Calculations on the dilute limit of Pt doping in alpha′-FeCo with r²SCAN (remark: it replaces Co) yield an enthalpy of dissolution per solute atom at saturation of 0.45 eV, a ΔV on adding the solute of 6.5 Å³ per solute atom and a magnetic moment m of the solute of 0.6 μ_B.